Computed values

In₀.₂₅Ga₀.₇₅As₀.₀₆₂₅Sb₀.₉₃₇₅/AlSb₀.₆₂₅As₀.₃₇₅, strained to GaSb (001); HSE06 + SOC; conduction band discontinuity ΔEc (positive if higher in AlSb0.625As0.375): 0.379 eV; valence band discontinuity ΔEv (positive if higher in In₀.₂₅Ga₀.₇₅As₀.₀₆₂₅Sb₀.₉₃₇₅): 0.602 eV; calculated energy gap of In₀.₂₅Ga₀.₇₅As₀.₀₆₂₅Sb₀.₉₃₇₅: 0.345 eV; calculated energy gap of AlSb0.625As0.375: 1.33 eV
Mg₀.₈₁₂₅Hg₀.₁₈₇₅Se/GaSb₀.₈₁₂₅P₀.₁₈₇₅, strained to InP (110); HSE06 + SOC (remark: this method failed a lab check: barrier for electrons); conduction band discontinuity ΔEc (positive if higher in GaSb0.8125P0.1875): 0.255 eV
GaAs/Al₀.₉₃₇₅Ga₀.₀₆₂₅As₀.₈₇₅Sb₀.₁₂₅, strained to GaAs (001); HSE06 + SOC; conduction band discontinuity ΔEc (positive if higher in Al₀.₉₃₇₅Ga₀.₀₆₂₅As₀.₈₇₅Sb₀.₁₂₅): 0.0562 eV; calculated energy gap of GaAs: 1.30 eV; calculated energy gap of Al₀.₉₃₇₅Ga₀.₀₆₂₅As₀.₈₇₅Sb₀.₁₂₅: 1.59 eV
Al₀.₈₁₂₅Ga₀.₁₈₇₅As₀.₈₇₅Sb₀.₁₂₅/GaAs, strained to GaAs (110); HSE06 + SOC; conduction band discontinuity ΔEc (positive if higher in GaAs): -0.128 eV; valence band discontinuity ΔEv (positive if higher in Al₀.₈₁₂₅Ga₀.₁₈₇₅As₀.₈₇₅Sb₀.₁₂₅): -0.182 eV; calculated energy gap of Al₀.₈₁₂₅Ga₀.₁₈₇₅As₀.₈₇₅Sb₀.₁₂₅: 1.614 eV; calculated energy gap of GaAs: 1.304 eV
InP₀.₅₆₂₅As₀.₄₃₇₅/Al₀.₂₅In₀.₇₅P, strained to InP (001); HSE06 + SOC; conduction band discontinuity ΔEc (positive if higher in Al0.25In0.75P): 0.533 eV; valence band discontinuity ΔEv (positive if higher in InP0.5625As0.4375): 0.330 eV; calculated energy gap of InP0.5625As0.4375: 0.896 eV; calculated energy gap of Al0.25In0.75P: 1.759 eV
Sn₀.₀₉₃₇₅Si₀.₉₀₆₂₅/Si₀.₅₉₃₇₅Ge₀.₃₇₅Sn₀.₀₃₁₂₅, strained to Ge (001); HSE06 + SOC; conduction band discontinuity ΔEc (positive if higher in Si₀.₅₉₃₇₅Ge₀.₃₇₅Sn₀.₀₃₁₂₅): 0.190 eV; calculated energy gap of Si₀.₅₉₃₇₅Ge₀.₃₇₅Sn₀.₀₃₁₂₅: 0.652 eV
Ca0.5Pb0.5HfO3/Ba0.5Sr0.5TiO3 on Ca0.5Pb0.5HfO3(001); a dielectric-dependent hybrid + SOC (remark: this method failed a lab check: barrier for electrons); conduction band discontinuity ΔEc (positive if higher in Ba₀.₅Sr₀.₅TiO₃): -1.843 eV
In0.5Al0.5As/In0.5625Ga0.4375As on InP(001); HSE06 + SOC; conduction band discontinuity ΔEc (positive if higher in In₀.₅₆₂₅Ga₀.₄₃₇₅As): -0.533 eV; valence band discontinuity ΔEv (positive if higher in In₀.₅Al₀.₅As): -0.296 eV; calculated energy gap of In₀.₅Al₀.₅As: 1.43 eV; calculated energy gap of In₀.₅₆₂₅Ga₀.₄₃₇₅As: 0.601 eV
AlP/Ga₀.₈₇₅Al₀.₁₂₅P, strained to Al₀.₇₅Ga₀.₂₅P (001); HSE06 + SOC; conduction band discontinuity ΔEc (positive if higher in Ga0.875Al0.125P): 0.507 eV; valence band discontinuity ΔEv (positive if higher in AlP): -0.544 eV; calculated energy gap of AlP: 2.239 eV; calculated energy gap of Ga0.875Al0.125P: 2.202 eV
In₀.₄₃₇₅Ga₀.₅₆₂₅As₀.₀₆₂₅P₀.₉₃₇₅/Ga₀.₁₂₅Al₀.₈₇₅As, strained to GaAs (001); HSE06 + SOC; conduction band discontinuity ΔEc (positive if higher in Ga0.125Al0.875As): 0.029 eV; valence band discontinuity ΔEv (positive if higher in In₀.₄₃₇₅Ga₀.₅₆₂₅As₀.₀₆₂₅P₀.₉₃₇₅): 0.055 eV; calculated energy gap of In₀.₄₃₇₅Ga₀.₅₆₂₅As₀.₀₆₂₅P₀.₉₃₇₅: 1.881 eV; calculated energy gap of Ga0.125Al0.875As: 1.965 eV
Mg₀.₅Zn₀.₅Se/Hg₀.₃₁₂₅Zn₀.₆₈₇₅S₀.₉₃₇₅Se₀.₀₆₂₅, strained to ZnSe (001); HSE06 + SOC; conduction band discontinuity ΔEc (positive if higher in Hg₀.₃₁₂₅Zn₀.₆₈₇₅S₀.₉₃₇₅Se₀.₀₆₂₅): -0.849 eV; valence band discontinuity ΔEv (positive if higher in Mg0.5Zn0.5Se): -0.079 eV; calculated energy gap of Mg0.5Zn0.5Se: 2.867 eV; calculated energy gap of Hg₀.₃₁₂₅Zn₀.₆₈₇₅S₀.₉₃₇₅Se₀.₀₆₂₅: 1.938 eV
In₀.₄₃₇₅Ga₀.₅₆₂₅As₀.₉₃₇₅P₀.₀₆₂₅/Al₀.₄₃₇₅In₀.₅₆₂₅As, strained to InP (001); HSE06 + SOC; conduction band discontinuity ΔEc (positive if higher in Al0.4375In0.5625As): 0.387 eV; valence band discontinuity ΔEv (positive if higher in In₀.₄₃₇₅Ga₀.₅₆₂₅As₀.₉₃₇₅P₀.₀₆₂₅): 0.222 eV; calculated energy gap of In₀.₄₃₇₅Ga₀.₅₆₂₅As₀.₉₃₇₅P₀.₀₆₂₅: 0.684 eV; calculated energy gap of Al0.4375In0.5625As: 1.293 eV
InP/In0.625Ga0.375As0.875P0.125 on InP(110); HSE06 + SOC; conduction band discontinuity ΔEc (positive if higher in In₀.₆₂₅Ga₀.₃₇₅As₀.₈₇₅P₀.₁₂₅): -0.294 eV; valence band discontinuity ΔEv (positive if higher in InP): -0.424 eV; calculated energy gap of InP: 1.384 eV; calculated energy gap of In₀.₆₂₅Ga₀.₃₇₅As₀.₈₇₅P₀.₁₂₅: 0.667 eV
In₀.₁₈₇₅Al₀.₃₁₂₅Ga₀.₅As/ZnSe, strained to Ge (110); HSE06 + SOC (remark: this method failed a lab check: barrier for electrons); conduction band discontinuity ΔEc (positive if higher in ZnSe): -0.138 eV
In₀.₁₂₅Ga₀.₈₇₅As₀.₁₂₅Sb₀.₈₇₅/In₀.₁₂₅Al₀.₄₃₇₅Ga₀.₄₃₇₅Sb, strained to GaSb (001); HSE06 + SOC; conduction band discontinuity ΔEc (positive if higher in In₀.₁₂₅Al₀.₄₃₇₅Ga₀.₄₃₇₅Sb): 0.564 eV; valence band discontinuity ΔEv (positive if higher in In₀.₁₂₅Ga₀.₈₇₅As₀.₁₂₅Sb₀.₈₇₅): 0.112 eV; calculated energy gap of In₀.₁₂₅Ga₀.₈₇₅As₀.₁₂₅Sb₀.₈₇₅: 0.404 eV; calculated energy gap of In₀.₁₂₅Al₀.₄₃₇₅Ga₀.₄₃₇₅Sb: 1.08 eV
Ga₀.₅₆₂₅Al₀.₄₃₇₅N/Ga₀.₁₂₅Al₀.₈₇₅N, strained to AlN (0001); HSE06 + SOC; conduction band discontinuity ΔEc (positive if higher in Ga0.125Al0.875N): 0.632 eV; calculated energy gap of Ga0.5625Al0.4375N: 4.265 eV; calculated energy gap of Ga0.125Al0.875N: 5.327 eV
PbTiO₃/Ba₀.₅Sr₀.₅Sn₀.₂₅Ti₀.₇₅O₃, strained to Ba₀.₅Sr₀.₅Sn₀.₂₅Ti₀.₇₅O₃ (001); a dielectric-dependent hybrid + SOC (remark: this method failed a lab check: barrier for electrons); conduction band discontinuity ΔEc (positive if higher in Ba₀.₅Sr₀.₅Sn₀.₂₅Ti₀.₇₅O₃): 0.127 eV
Ga₀.₄₃₇₅In₀.₅₆₂₅As/Ga₀.₀₆₂₅In₀.₉₃₇₅P, strained to InP (001); HSE06 + SOC; conduction band discontinuity ΔEc (positive if higher in Ga0.0625In0.9375P): 0.330 eV; valence band discontinuity ΔEv (positive if higher in Ga0.4375In0.5625As): 0.434 eV; calculated energy gap of Ga0.4375In0.5625As: 0.601 eV; calculated energy gap of Ga0.0625In0.9375P: 1.365 eV
Ge0.75Si0.25/Sn0.03125Ge0.96875, strained to Ge0.75Si0.25 (001); HSE06 + SOC; conduction band discontinuity ΔEc (positive if higher in Sn0.03125Ge0.96875): -0.010 eV; valence band discontinuity ΔEv (positive if higher in Ge0.75Si0.25): -0.323 eV; calculated energy gap of Ge0.75Si0.25: 0.925 eV; calculated energy gap of Sn0.03125Ge0.96875: 0.591 eV
InSb₀.₈₇₅As₀.₁₂₅/InSb, strained to InSb (001); HSE06 + SOC (remark: a layer has next to no gap); conduction band discontinuity ΔEc (positive if higher in InSb): 0.180 eV; valence band discontinuity ΔEv (positive if higher in InSb0.875As0.125): -0.007 eV; calculated energy gap of InSb0.875As0.125: -0.097 eV; calculated energy gap of InSb: 0.077 eV
In₀.₄₃₇₅Al₀.₅₆₂₅As₀.₈₇₅P₀.₁₂₅/In₀.₆₂₅Al₀.₃₇₅As₀.₈₇₅P₀.₁₂₅, strained to InP (001); HSE06 + SOC; conduction band discontinuity ΔEc (positive if higher in In₀.₆₂₅Al₀.₃₇₅As₀.₈₇₅P₀.₁₂₅): -0.260 eV; valence band discontinuity ΔEv (positive if higher in In₀.₄₃₇₅Al₀.₅₆₂₅As₀.₈₇₅P₀.₁₂₅): -0.076 eV; calculated energy gap of In₀.₄₃₇₅Al₀.₅₆₂₅As₀.₈₇₅P₀.₁₂₅: 1.596 eV; calculated energy gap of In₀.₆₂₅Al₀.₃₇₅As₀.₈₇₅P₀.₁₂₅: 1.259 eV